Calculated properties

* ClNa: PBEsol cell volume (Z = 4) 175.1 Å³, volume per atom 21.88 Å³
* Cl2La2O7Ta2 (space group C2/m): r2SCAN cell volume 393.4 Å³, number of formula units Z 2, volume per atom 15.13 Å³
* Al4Mo (space group Cm): r2SCAN cell volume 474.9 Å³, number of atoms in the cell 30
* CrCl3 (space group C2/m): HSEsol cell volume 381.4 Å³, number of formula units Z 4
* BaSbSr (space group P4/nmm): WC cell volume 231.3 Å³, number of formula units Z 2
* MgV2O6 (space group C2/m): PET-MAD-S 1.6 (machine-learned potential) cell volume 238.5 Å³, number of atoms in the cell 18
* At2Cd (space group P4_2/nmc): r2SCAN+D4 cell volume 267.1 Å³, number of formula units Z 2
* AuGaNi2 (space group Pmma): r2SCAN cell volume 103.1 Å³, number of formula units Z 2
* AlCo8Nb3 (space group C2/m): PBE cell volume (24 atoms) 295.1 Å³
* FrLi2AgS2 (space group C2/m): HSE06 cell volume (12 atoms) 406.4 Å³, volume per atom 33.87 Å³
* Ba24FO31TcZr3 (space group P4mm): r2SCAN cell volume 1253 Å³, number of atoms in the cell 60
* O3SrTi (space group Amm2): rigid-ion Morse (force field) (remark: doubtful) cell volume (Z = 2) 120.7 Å³
* B2 AlRh: PBEsol cell volume 26.28 Å³, number of formula units Z 1
* SrCa3Zn2N4 (space group Amm2): r2SCAN cell volume (20 atoms) 338.1 Å³, volume per atom 16.91 Å³
* CuMn3Cl8 (space group C2/m): r2SCAN+U+rVV10 cell volume (Z = 2) 532.1 Å³
* MgSe2Zn (space group I-42d): PET-OMat-S (machine-learned potential) cell volume 404.4 Å³, number of formula units Z 4